{"formula": "monoclinic Co2O3H3Cl", "sg": "C2/m, monoclinic", "case": "(100) face, outermost layer O2H2, subsurface 2 Co, from the bulk band edges", "xc": "hybrid DFT (HSE06)", "surface electron affinity [eV]": 1.9}